First-principles data

Calculations on orthorhombic intermetallic V₆WAl [Amm2] with r²SCAN yield a D(EF) of 1.21 per eV per atom.